1. SrLaVO$_{4}$ in Cmcm: BLYP electronic density of states near the Fermi level (within about 0.4 eV) 0.293 states/eV per atom, spin polarisation near the Fermi level 80.06 %, max. atomic spin moment m$_{s}$ 1.613 μ_B